We ran r2SCAN+rVV10 on K3Sb [P63/mmc] and found that its net moment per formula unit is 0.00 μB.